formula, space group, case, theory, remark, result
AcGaF6, R-3m, at 16 GPa, PBEsol, -, cell volume per atom 11.3 Å3/atom
hexagonal Laves phase GdOs2, -, -, r2SCAN, -, d ln μ/d ln V of the magnetic moment μ 0.38; bulk modulus B 216 GPa
Ba4HfAs4, P42/nmc, at 600 K, r²SCAN+rVV10, -, lattice thermal conductivity along the a axis within a single 100 nm grain 0.58 W m-1 K-1; lattice thermal conductivity along the b axis within a single 100 nm grain 0.58 W m-1 K-1; lattice thermal conductivity κL of an individual 100 nm crystallite along the c axis 0.56 W m-1 K-1
Sc3FeO6, Cmc21, no spin, MS0, doubtful: it includes the strain energy of another functional's geometry, total energy with respect to the ferromagnetically initialised solution 1182 meV per Fe atom
CaO3Sb, #148, -, r2SCAN, doubtful, harmonic average of the effective mass of holes over crystal directions 1.369 mₑ
BrClFNp, #160, -, r²SCAN+rVV10, -, calculated minimum direct band gap 1.95 eV; calculated band gap including spin-orbit coupling 1.73 eV
BrCl2IIn4, #10, -, r²SCAN+rVV10, -, cell volume per atom 31.1 Å3/atom
BLaNNi, #129, "neutral La vacancy (VLa), La-rich limit", r2SCAN, -, E_f (unrelaxed) 4.42 eV; net moment change 0.0 Bohr magnetons
Pd6Pt2V, #69, -, r2SCAN, -, Im ε_inter at ħω = 3 eV 11; Im ε_inter at ħω = 5 eV 4.9
a-(ZrO2)0.79(TiO2)0.21, -, -, r²SCAN+rVV10, a learned potential made the glass, electronic dielectric constant 4.98; static dielectric constant (electronic + ionic) 25.6
CaYAl3O7, Cmm2, -, r2SCAN, -, electron effective mass me* along the b direction 0.49 mₑ; effective electron mass in the a direction 0.49 mₑ; effective electron mass in the c direction 0.56 mₑ
I6LiRbTe, #149, -, HISS, -, lowest q = 0 optical phonon frequency ν_opt (minus sign if imaginary) 22.13 cm-1
Al0.25Sc3.75C3, #220, randomly mixed alloy, HSE06, -, calculated band gap including spin-orbit coupling 1.14 eV
AuSr in contact with a-Al2O3, -, -, r2SCAN, a learned potential made the glass; this method failed a lab check: effective work function on HfO₂, EWF 3.23 eV
CuInSe4Sn, #82, 119Sn Mössbauer spectrum, r²SCAN+rVV10, -, chemical isomer shift of tin relative to SnO2 or CaSnO3 1.74 mm/s; electric quadrupole splitting at the tin nucleus -0.06 mm/s; electric field gradient Vzz at Sn 0.72 ×10²¹ V/m²; asymmetry parameter η of the Sn EFG tensor 0.00
CeCl6CsLi, #163, -, r²SCAN+rVV10, -, E above hull 47 meV atom⁻¹; cohesive energy per atom 3.90 eV atom⁻¹; density 2.72 g cm⁻³
Bi3Br4LaO4, #38, -, r²SCAN+rVV10, -, formation energy -1.80 eV atom⁻¹
ISbTe(20-3), #12, -, r²SCAN+D4, -, surface energy per unit area 0.20 J/m^2
Al2Ca4O11Si2(11-2), #9, -, r2SCAN, may be polar, surface energy per unit area 1.41 J/m^2
Ba4O5Sr, #87, -, GW (G₀W₀@r²SCAN), -, calculated band gap 4.04 eV
AgSn2Te3, #71, +3% uniaxial deformation along [010], rMS-RPBEl, -, cell volume per atom 29.4 Å3/atom
Fr2Mn3Cl8, C2/m, -, r²SCAN+U+rVV10, -, E above hull 73 meV atom⁻¹; density 3.70 g cm⁻³; ΔEf with SOC -1.810 eV atom⁻¹
Al4MgY, #216, -, PBEsol, without LO-TO splitting, highest-frequency Γ mode without LO–TO splitting 406 cm-1
Sb2S3(101)/tetragonal BaTiO3(100) junction, -, -, r²SCAN+rVV10, -, W_sep 0.617 J/m^2; minimum interfacial distance 2.14 Å; potential step due to the interface dipole 1.07 eV
CaCoHf2N4, #63, -, r2SCAN, -, Curie–Weiss temperature -404 K
C20H16N2O8, #2, -, r²SCAN+rVV10, -, band-gap shift per unit pressure -50.0 meV/GPa; calculated band gap volume deformation potential 0.70 eV; calculated logarithmic volume derivative of the minimum direct bandgap 0.58 eV; bulk modulus B 13.9 GPa
Al7GaN8, #8, -, r2SCAN, -, first moment of the normalized gallium partial phonon density of states 247 cm-1; first moment of the normalized aluminum partial phonon density of states 436 cm-1; first moment of the normalized nitrogen partial phonon density of states 623 cm-1
AlLuO8Ta2, #65, -, MACE-MPA-0 (machine-learned potential), -, formation energy -3.21 eV atom⁻¹
BaAg6Ge2, P4/mmm, -, r2SCAN, -, reflection dip wavelength λ_dip 720 nm; reflectance R(λ_dip) 56 %
RhCu2Sn4, R-3m, -, r2SCAN, -, reflection dip wavelength λ_dip 560 nm; reflectance R(λ_dip) 59 %
La2Pt6SnB, R-3m, -, r2SCAN, -, optical absorption per unit volume of a small spherical particle in water between 400 and 700 nm 18 μm²/μm³; optical absorption per unit volume of a small spherical particle in water between 700 and 1350 nm 5.2 μm²/μm³
Fr2RbTaPo4, I-42m, -, r²SCAN+rVV10, "One compound that might be among its lowest competing phases, Ta21Po13 (structure by analogy, space group P6mm, with 136 atoms in its primitive cell), went uncalculated, so the energy above the hull may be too low", E above hull 27 meV atom⁻¹